Crystal & Functional & Remark & Vibrational entropy at 300 K [k_B per atom] & Zero-point energy [meV/atom] \\
\hline
Fe$_{64}$Co$_{18}$B$_{10}$Ta$_8$ metallic glass & r²SCAN & a learned potential made the glass & 3.39 & 41.5 \\
amorphous Nb35Si7Te58 oxide & r2SCAN+rVV10 & a learned potential made the glass & 2.61 & 68.3 \\
a-Se$_{72}$Ga$_{28}$ & r2SCAN+rVV10 & a learned potential made the glass & 4.79 & 27.2 \\
a-C$_{52}$Si$_{24}$N$_{14}$O$_{10}$ (2.413 g/cc) & r2SCAN+rVV10 & a learned potential made the glass & 1.137 & 128 \\
amorphous Si72Ba19Mg9 oxynitride with 59% N & r2SCAN+rVV10 & a learned potential made the glass & 1.83 & 95.8 \\
a-Si$_{0.86}$Zr$_{0.14}$O$_{0.69}$N$_{0.88}$ & r2SCAN+rVV10 & a learned potential made the glass & 1.49 & 103 \\
amorphous Ta42Hf39Al19 oxide & r2SCAN+rVV10 & a learned potential made the glass & 2.32 & 73.3 \\
a-Ge$_{36}$Te$_{30}$As$_{27}$P$_7$ & r2SCAN+rVV10 & a learned potential made the glass & 4.87 & 26.6 \\
Ni$_{48}$Co$_{29}$B$_{12}$Fe$_{11}$ metallic glass & r²SCAN & a learned potential made the glass & 3.28 & 43.1 \\
a-ZnO-SnO$_2$ (molar ratio 57:43) & r2SCAN+rVV10 & a learned potential made the glass & 2.59 & 63.3 \\
amorphous Ge21Sb10Se60Te9 & r2SCAN+rVV10 & a learned potential made the glass & 5.06 & 25.9 \\
an amorphous solid of 4.7% H, 51.9% N, 43.4% Si by atoms, at 2.8 g/cm³ & r2SCAN+rVV10 & a learned potential made the glass & 1.23 & 112 \\